Computed values

compound  space group  system  theory  remark  result  measured
Zr3TiCo4Ge4  Pm  +2.4% uniaxial strain along [100]  MS1  -  theoretical band gap 0.00 eV  -
CoCu2Al  Pmmm, #47  -  PBEsol  -  resistivity at 300 K 11.3 μΩ cm  -
LiNiCoO4  Imma  -  r2SCAN  -  volume 9.0 Å³ per atom  -
MnP-type PdSi  -  (110) face, 7.3 Å thick film  HSE06  doubtful: it includes the strain energy of another functional's geometry  surface energy 1.38 J/m²  -
InP/In0.875Ga0.125As0.6875P0.3125 on InP(001)  -  -  HSE06 + spin-orbit coupling  -  electron barrier from the first layer into the second -0.315 eV; hole barrier from the first layer into the second -0.401 eV; theoretical first layer's gap 1.384 eV; theoretical second layer's gap 0.668 eV  -
Pd2Au5Ag  Pbam, #55  substitutional cadmium on the silver site (CdAg), 1 of 4 replaced  r2SCAN  -  substitution energy -0.78 eV  -
V6MoMn  P4/mmm  (101) surface, ending in half a plane of V over 2 V and MoMn  r2SCAN  -  mean surface energy 2.73 J/m²; mean tensile surface stress averaged over directions 0.7 N/m  -
HfTaN2  Pbcm, #57  -  r2SCAN  -  elastic constant (C11) 596 GPa; elastic constant (C12) 180 GPa; elastic constant (C13) 161 GPa; elastic constant (C22) 600 GPa; elastic constant (C23) 162 GPa; elastic constant (C33) 604 GPa  -
RhAl6Ge2  P-62m, #189  -  LDA  -  theoretical band gap 0.00 eV  -
LaNi2Cu9  I4_1/amd, #141  -  r2SCAN  -  permittivity at 633 nm (ε1) -8.5; permittivity at 633 nm (ε2) 20  -
SiGe  P3m1, #156  -  GW (G₀W₀@r2SCAN)  -  theoretical band gap 1.07 eV  Si0.5Ge0.5 (alloy, amorphous): optical gap 1.45 eV (film, hydrogenated a-Si,Ge:H, about 50 at.% Ge, glow discharge, Tauc plot)
Fe(SeO4)F  P-1, #2  -  r2SCAN+U  -  mean electron mass 12.00 electron masses  -